{"compound": "cubic MgZn3O4", "space_group": "Pm-3m, cubic", "method": "MACE-MPA-0+D3(BJ) (machine-learned potential)", "unit cell volume [Å³]": 78.67, "number of formula units Z": 1}
{"compound": "cubic RbSbO3", "space_group": "Pn-3, cubic", "method": "r2SCAN+rVV10", "cell volume V (60 atoms) [Å³]": 916.8}